Calculated properties

In4 Sb3 Se1 (space group I-42m) was studied in r2SCAN+rVV10, where its bulk modulus B equals 42 GPa.